Computed values

r2SCAN meta-GGA predicts that AlB12C2 (Cm, monoclinic) has a stiffness matrix element C11 of 498 GPa, a stiffness matrix element C12 of 55.7 GPa, a stiffness matrix element C13 of 93.4 GPa, a stiffness matrix element C22 of 574 GPa, a stiffness matrix element C23 of 99.9 GPa and a stiffness matrix element C33 of 534 GPa. r2SCAN+rVV10 predicts that a (2 0 1) slab of SSe5 (C2, monoclinic) (remark: may be polar) has a surface energy of 0.22 J/m2. r2SCAN meta-GGA predicts that 1:2 ordered perovskite Ba3O9Ta2Zn (at 300 K) has a median mean free path of heat carriers of 10 nm, a median phonon group velocity (heat-carrying modes) of 2.5 km/s and a median lifetime of heat-carrying phonons of 5.2 ps. r2SCAN+rVV10 predicts that In4Se5S (Imm2) has an incompressibility of 51 GPa. r2SCAN meta-GGA predicts that DyGeLi (P-62m, hexagonal) has an imaginary part of the dielectric constant due to interband transitions at 0.5 eV of 14, an imaginary part of the dielectric constant due to interband transitions at 0.75 eV of 8.7, an imaginary part of the dielectric constant due to interband transitions at 1 eV of 10, an imaginary part of the dielectric constant due to interband transitions at 1.25 eV of 13, an imaginary part of the dielectric constant due to interband transitions at 1.5 eV of 16 and an imaginary part of the dielectric constant due to interband transitions at 2 eV of 22. r2SCAN+rVV10 gives the tetragonal TiAlN2(001) [rock salt (100)]/cubic NdSe(100) interface a work of separation of 1.33 J/m2, a shortest interatomic distance across the interface of 2.71 Å and a contact potential difference Φ(film) − Φ(substrate) of -0.92 eV. r2SCAN+U gives AgO11P3V2 (C2/c, monoclinic) an electric field gradient Vzz at Ag of 7.27 ×10²¹ V/m², an EFG asymmetry parameter η at the Ag site of 0.89, an electric field gradient Vzz at V of -7.32 ×10²¹ V/m², an EFG asymmetry parameter η at the V site of 0.43, a V NQCC (absolute value) of 9.21 MHz and a highest pure quadrupole resonance frequency of vanadium of 1.94 MHz. r2SCAN meta-GGA gives LiGaSi (F-43m) an incompressibility of 66 GPa. r2SCAN meta-GGA gives LaAlIn2O6 (R-3) a calculated smallest valence-to-conduction band gap at the same k-point of 3.239 eV. r2SCAN meta-GGA gives MoN2Sc (R-3m, rhombohedral) an imaginary part of the dielectric constant due to interband transitions at 3 eV of 12 and an imaginary part of the dielectric constant due to interband transitions at 5 eV of 7.6. r2SCAN+rVV10 gives the cubic RbBr(100)/tetragonal ZnSiAs2(100) interface a work of separation of 0.14 J/m2, a shortest interatomic distance across the interface of 3.46 Å and an interface dipole (ID) of -0.40 eV. GGA-PBEsol gives a neutral He interstitial in Cs3NaMo2O8 (P-3m1) (28-atom cell, from the pure elements) a ΔEf of 0.41 eV. r2SCAN meta-GGA gives Cu9Ni3Y (C2/m, monoclinic) a reflectivity at 450 nm of 58 %, a reflectivity at 550 nm of 61 %, a reflectivity at 633 nm of 62 % and a reflectivity at 650 nm of 62 %. r2SCAN meta-GGA gives Ca2Ga7Zn (P-4m2, tetragonal) a real part of the dielectric constant at a wavelength of 633 nm of 10 and a dielectric loss factor ε″ at 633 nm wavelength of 33. r2SCAN+rVV10 gives PtGe2Te2Se2 (C2/m) an energy of exfoliation of 20.9 meV Å⁻², an energy cost per atom of exfoliating a layer of 65 meV atom⁻¹ and a single-layer ionisation potential of 5.71 eV. r2SCAN with HSE06 band edges gives P vacancy in Ba3(BO3)P (P63/mmc) (in the growth that favours it most) (remark: further charges may be stable) a defect formation energy of the +2 charge state for EF at the valence band edge of -1.60 eV and a defect formation energy of the +1 charge state for EF at the valence band edge of -0.71 eV.